DFT results

| formula | symmetry | functional | result |
|---|---|---|---|
| K₄OsO₆ | R3̄c | r²SCAN | electron DOS effective mass 15 m₀; effective density of states for electrons at T = 300 K 1.4e+21 cm^-3; energy separation between the two lowest conduction bands 0.00 eV; hole effective mass mh* 23 m₀; m*_DOS,h 21 m₀; NV (300 K) 2.3e+21 cm^-3 |
| Ca6EuO(PO4)4 | R-3m | r²SCAN | electron DOS effective mass 0.39 m₀; effective density of states for electrons at T = 300 K 6e+18 cm^-3; separation between the lowest conduction band and the next one of the same spin 1.08 eV; energy of the opposite-spin conduction band minimum above the CBM 0.14 eV; m*_DOS,h 21 m₀; NV (300 K) 2.4e+21 cm^-3 |